crystal & symmetry & functional & result \\
\hline
CaZnTi2O6 & C2/c & r²SCAN & vibrational entropy at 50 K 12 J/(mol K); vibrational entropy at 100 K 48 J/(mol K); vibrational entropy at 200 K 127 J/(mol K); vibrational entropy at 298 K 194 J/(mol K); vibrational entropy at 600 K 343 J/(mol K); vibrational entropy at 1000 K 463 J/(mol K) \\
La2Cu4InGe3 & P-4m2 & r²SCAN & hull distance 19 meV/atom; atomization energy per atom 4.29 eV atom⁻¹; N(E_F) 0.36 per eV per atom; γ_bare 8.4 mJ/(mol K²); density 7.63 g/cm3 \\